DFT (PBEsol) gives VTiHfN3 in P3m1 ((11-20) in-plane biaxial strain of -0.8%) (remark: doubtful) a density of states within about 0.2 eV of the Fermi level of 0.504 states/eV per atom.

r2SCAN meta-GGA gives L12 Al3Lu in Pm-3m a density of states within about 0.2 eV of the Fermi level of 0.285 states/eV per atom, a shear modulus (Hill average) of 75.02 GPa, a Young's modulus (Hill average) of 175.5 GPa, an elastic constant C11 of 184.6 GPa, an elastic constant C12 of 40.39 GPa and an elastic constant C44 of 77.04 GPa.

DFT-LDA predicts that Ag (at 3 GPa) has a density of states within about 0.2 eV of the Fermi level of 0.253 states/eV per atom and a mean Fermi velocity of 14.48 10⁵ m/s.

DFT (PBE) gives PtIrMoW in Pmm2 a density of states within about 0.2 eV of the Fermi level of 0.538 states/eV per atom and a mean Fermi velocity of 5.043 10⁵ m/s.